r²SCAN + SOC run on orthorhombic AuInSnS₃ in Cmcm, hole transport (remark: The undoped crystal's own electrons and holes change the coefficient by 10 μV/K or more up to 10¹⁸ per cm³ at 900 K, and the second set's often at heavier doping and lower temperature too. Those values hang on the gap, and on giving electrons and holes the same relaxation time. r2SCAN usually makes a gap too narrow. HSE06 gives these bands a gap of 1.26 eV) finished: (PF/τ)_max (900 K, abs(S) ≥ 100 μV/K) = 28 ×10¹⁰ W/(m K² s)